Computed values

CsLuSe<sub>3</sub>Zn (Cmcm) | r²SCAN+rVV10 shifted to the HSE06 gap | zero-frequency electronic refractive index 2.30 | ion-clamped dielectric constant 5.30 | 589 nm refractive index 2.42 | optical birefringence (λ → ∞) 0.116 | Δn at 589 nm 0.145 | Abbe number 14
AcCr<sub>2</sub>LaO<sub>8</sub> (I-4m2) | r²SCAN+U shifted to the HSE06 gap | zero-frequency electronic refractive index 2.00 | ion-clamped dielectric constant 4.01 | 589 nm refractive index 2.07 | optical birefringence (λ → ∞) 0.139 | Δn at 589 nm 0.126 | photon energy hν at the 1 per micron onset of direct absorption 2.36 eV
Hf<sub>2</sub>NiS<sub>4</sub> (Cm) | r²SCAN shifted to the HSE06 gap | zero-frequency electronic refractive index 3.49 | ion-clamped dielectric constant 12.2 | 589 nm refractive index 4.10 | optical birefringence (λ → ∞) 0.093 | Δn at 589 nm 0.443 | photon energy hν at the 1 per micron onset of direct absorption 1.12 eV
F<sub>12</sub>Ge<sub>5</sub> (P2<sub>1</sub>/c) | r²SCAN shifted to the HSE06 gap | zero-frequency electronic refractive index 1.63 | ion-clamped dielectric constant 2.66 | 589 nm refractive index 1.66 | optical birefringence (λ → ∞) 0.009 | Δn at 589 nm 0.010 | Abbe number 35
NdPO4 (P6222) | r²SCAN shifted to the HSE06 gap | zero-frequency electronic refractive index 1.65 | ion-clamped dielectric constant 2.72 | 589 nm refractive index 1.66 | optical birefringence (λ → ∞) 0.060 | Δn at 589 nm 0.063 | Abbe number 62; vs measured: NdPO4 (monazite, P21/c): refractive index = 1.795 (at 589 nm, middle principal value, natural mineral)
F<sub>5</sub>ScSn (Immm) | r²SCAN shifted to the HSE06 gap | zero-frequency electronic refractive index 1.62 | ion-clamped dielectric constant 2.63 | 589 nm refractive index 1.65 | optical birefringence (λ → ∞) 0.014 | Δn at 589 nm 0.013 | Abbe number 30
Li2Pb9(P4O13)2(P2O7)2 (P-1) | r²SCAN shifted to the HSE06 gap | zero-frequency electronic refractive index 1.82 | ion-clamped dielectric constant 3.32 | 589 nm refractive index 1.85 | optical birefringence (λ → ∞) 0.016 | Δn at 589 nm 0.018 | Abbe number 41
Br<sub>6</sub>CsPaRb (P-31c) | r²SCAN+rVV10 shifted to the HSE06 gap | zero-frequency electronic refractive index 1.66 | ion-clamped dielectric constant 2.75 | 589 nm refractive index 1.68 | optical birefringence (λ → ∞) 0.015 | Δn at 589 nm 0.016 | Abbe number 39
FeLa<sub>2</sub>O<sub>7</sub>Sb (Imma) | r²SCAN+U shifted to the HSE06 gap | zero-frequency electronic refractive index 2.06 | ion-clamped dielectric constant 4.23 | 589 nm refractive index 2.11 | optical birefringence (λ → ∞) 0.059 | Δn at 589 nm 0.075 | Abbe number 24
La<sub>4</sub>MgTe<sub>7</sub> (Cm) | r²SCAN+rVV10 shifted to the HSE06 gap | zero-frequency electronic refractive index 2.94 | ion-clamped dielectric constant 8.66 | 589 nm refractive index 3.43 | optical birefringence (λ → ∞) 0.073 | Δn at 589 nm 0.190 | photon energy hν at the 1 per micron onset of direct absorption 1.74 eV
K2V2O5 (C2/m) | r²SCAN+U shifted to the HSE06 gap | zero-frequency electronic refractive index 1.89 | ion-clamped dielectric constant 3.59 | 589 nm refractive index 1.95 | optical birefringence (λ → ∞) 0.101 | Δn at 589 nm 0.078 | Abbe number 19
Cs$_{2}$CeS$_{2}$Cl$_{2}$ (I4/mmm, #139) | r²SCAN+rVV10 shifted to the HSE06 gap | zero-frequency electronic refractive index 2.13 | ion-clamped dielectric constant 4.54 | 589 nm refractive index 2.12 | optical birefringence (λ → ∞) 0.442 | Δn at 589 nm 0.324 | photon energy hν at the 1 per micron onset of direct absorption 1.50 eV
MgIn<sub>2</sub>Te<sub>4</sub> (magnesium indium telluride) (I-4) | r²SCAN shifted to the HSE06 gap+SOC | zero-frequency electronic refractive index 2.77 | ion-clamped dielectric constant 7.68 | 589 nm refractive index 3.30 | optical birefringence (λ → ∞) 0.020 | Δn at 589 nm 0.024 | photon energy hν at the 1 per micron onset of direct absorption 1.83 eV
NaCo(CO3)2 (R-3) | r²SCAN+U shifted to the HSE06 gap | zero-frequency electronic refractive index 1.90 | ion-clamped dielectric constant 3.61 | 589 nm refractive index 1.97 | optical birefringence (λ → ∞) 0.341 | Δn at 589 nm 0.386 | Abbe number 17
BiF<sub>5</sub>Zn (C2/c) | r²SCAN shifted to the HSE06 gap | zero-frequency electronic refractive index 1.62 | ion-clamped dielectric constant 2.62 | 589 nm refractive index 1.64 | optical birefringence (λ → ∞) 0.026 | Δn at 589 nm 0.029 | Abbe number 43
Ba2V3F10 (C2/m) | r²SCAN+U shifted to the HSE06 gap | zero-frequency electronic refractive index 1.58 | ion-clamped dielectric constant 2.51 | 589 nm refractive index 1.60 | optical birefringence (λ → ∞) 0.011 | Δn at 589 nm 0.012 | Abbe number 59
ordered Sr<sub>0.25</sub>Ca<sub>0.75</sub>SnO<sub>3</sub> (Pm) | r²SCAN shifted to the HSE06 gap | zero-frequency electronic refractive index 1.92 | ion-clamped dielectric constant 3.69 | 589 nm refractive index 1.96 | optical birefringence (λ → ∞) 0.011 | Δn at 589 nm 0.011 | Abbe number 34
CdCl<sub>8</sub>Li<sub>2</sub>U (P2/m) | r²SCAN+U shifted to the HSE06 gap | zero-frequency electronic refractive index 1.78 | ion-clamped dielectric constant 3.18 | 589 nm refractive index 1.82 | optical birefringence (λ → ∞) 0.060 | Δn at 589 nm 0.068 | Abbe number 32
Ag<sub>3</sub>InSe<sub>4</sub>Ti (P-43m) | r²SCAN+rVV10 shifted to the HSE06 gap | zero-frequency electronic refractive index 2.73 | ion-clamped dielectric constant 7.44 | 589 nm refractive index 3.17 | photon energy hν at the 1 per micron onset of direct absorption 2.44 eV | computed absorption onset relative to the band gap 0.29 eV | photon energy hν at the 10 per micron onset of direct absorption 2.72 eV
AsNbO<sub>5</sub> (Pnma) | r²SCAN shifted to the HSE06 gap | zero-frequency electronic refractive index 1.90 | ion-clamped dielectric constant 3.60 | 589 nm refractive index 1.95 | optical birefringence (λ → ∞) 0.085 | Δn at 589 nm 0.102 | Abbe number 22
C<sub>13</sub>H<sub>11</sub>ClCuN<sub>3</sub> (Cmc2<sub>1</sub>) | r²SCAN+rVV10 shifted to the HSE06 gap | zero-frequency electronic refractive index 2.05 | ion-clamped dielectric constant 4.19 | 589 nm refractive index 2.23 | optical birefringence (λ → ∞) 0.818 | Δn at 589 nm 1.103 | photon energy hν at the 1 per micron onset of direct absorption 2.77 eV
Li2SiF6 (P42/mnm) | r²SCAN shifted to the HSE06 gap | zero-frequency electronic refractive index 1.38 | ion-clamped dielectric constant 1.91 | 589 nm refractive index 1.38 | optical birefringence (λ → ∞) 0.009 | Δn at 589 nm 0.010 | Abbe number 160
HfNa<sub>2</sub>Sc<sub>2</sub>Se<sub>6</sub> (C2/m) | r²SCAN+rVV10 shifted to the HSE06 gap | zero-frequency electronic refractive index 2.59 | ion-clamped dielectric constant 6.69 | 589 nm refractive index 2.89 | optical birefringence (λ → ∞) 0.294 | Δn at 589 nm 0.483 | photon energy hν at the 1 per micron onset of direct absorption 2.72 eV
Mo2SeS3 (P-6m2) | r²SCAN+rVV10 shifted to the HSE06 gap | zero-frequency electronic refractive index 3.53 | ion-clamped dielectric constant 12.5 | 589 nm refractive index 4.45 | optical birefringence (λ → ∞) 0.799 | Δn at 589 nm 1.665 | photon energy hν at the 1 per micron onset of direct absorption 1.92 eV